rhombohedral Br8Rb3SrTl3 in R-3m
functional: r2SCAN + spin-orbit coupling
spin splitting of the valence band: 0.00 meV
VB spin-splitting coefficient α: 0.00 eV Å
spin splitting of the conduction band: 0.00 meV
k-linear conduction-band spin-splitting coefficient: 0.00 eV Å

C16H24N6O10 in P-1
functional: r2SCAN + spin-orbit coupling
spin splitting of the valence band: 0.00 meV
VB spin-splitting coefficient α: 0.00 eV Å
spin splitting of the conduction band: 0.00 meV
k-linear conduction-band spin-splitting coefficient: 0.00 eV Å

monoclinic Cl8Ge3Sr in Cm
functional: r2SCAN + spin-orbit coupling
spin splitting of the valence band: 5 meV
spin splitting of the conduction band: 14 meV
k-linear conduction-band spin-splitting coefficient: 0.33 eV Å

BiGaSnO5 in C2/c
functional: r2SCAN + spin-orbit coupling
spin splitting of the valence band: 0.00 meV
VB spin-splitting coefficient α: 0.00 eV Å
spin splitting of the conduction band: 0.00 meV
k-linear conduction-band spin-splitting coefficient: 0.00 eV Å

tetragonal BeGeNa2Te4 in I-4
functional: r2SCAN + spin-orbit coupling
spin splitting of the valence band: 28 meV
VB spin-splitting coefficient α: 0.38 eV Å
spin splitting of the conduction band: 6 meV
k-linear conduction-band spin-splitting coefficient: 0.11 eV Å

monoclinic C2H6Zn in P2_1/c
functional: r2SCAN + spin-orbit coupling
spin splitting of the valence band: 0.00 meV
VB spin-splitting coefficient α: 0.00 eV Å
spin splitting of the conduction band: 0.00 meV
k-linear conduction-band spin-splitting coefficient: 0.00 eV Å

monoclinic C13H18BrClO3 in P2_1
functional: r2SCAN + spin-orbit coupling
spin splitting of the valence band: 0.00 meV
spin splitting of the conduction band: 1 meV

tetragonal GaPt2SbTi2 in I-42d
functional: r2SCAN + spin-orbit coupling
spin splitting of the valence band: 0.00 meV
spin splitting of the conduction band: 0.00 meV

triclinic C26H34N4O10 in P-1
functional: r2SCAN + spin-orbit coupling
spin splitting of the valence band: 0.00 meV
VB spin-splitting coefficient α: 0.00 eV Å
spin splitting of the conduction band: 0.00 meV
k-linear conduction-band spin-splitting coefficient: 0.00 eV Å

K2(N3)I in P4/mbm
functional: r2SCAN + spin-orbit coupling
spin splitting of the valence band: 0.00 meV
VB spin-splitting coefficient α: 0.00 eV Å
spin splitting of the conduction band: 0.00 meV
k-linear conduction-band spin-splitting coefficient: 0.00 eV Å

monoclinic B2Cu2S3Se in C2
functional: r2SCAN + spin-orbit coupling
spin splitting of the valence band: 4 meV
VB spin-splitting coefficient α: 0.15 eV Å
spin splitting of the conduction band: 0.00 meV

orthorhombic InSr2Te5Y in Cmc2_1
functional: r2SCAN + spin-orbit coupling
spin splitting of the valence band: 0.00 meV
VB spin-splitting coefficient α: 0.09 eV Å
spin splitting of the conduction band: 12 meV
k-linear conduction-band spin-splitting coefficient: 0.62 eV Å

Ta2RhIrSn2 in Pm
functional: r2SCAN + spin-orbit coupling
spin splitting of the valence band: 7 meV
VB spin-splitting coefficient α: 0.13 eV Å
spin splitting of the conduction band: 0.00 meV
k-linear conduction-band spin-splitting coefficient: 0.10 eV Å

orthorhombic PRhSe in Pca2_1
functional: r2SCAN + spin-orbit coupling
spin splitting of the valence band: 54 meV
spin splitting of the conduction band: 27 meV

monoclinic C4H10CaN2O10 in C2/c
functional: r2SCAN + spin-orbit coupling
spin splitting of the valence band: 0.00 meV
VB spin-splitting coefficient α: 0.00 eV Å
spin splitting of the conduction band: 0.00 meV
k-linear conduction-band spin-splitting coefficient: 0.00 eV Å

cubic Br6CaCs2Sn in Fm-3m
functional: r2SCAN + spin-orbit coupling
spin splitting of the valence band: 0.00 meV
VB spin-splitting coefficient α: 0.00 eV Å
spin splitting of the conduction band: 0.00 meV
k-linear conduction-band spin-splitting coefficient: 0.00 eV Å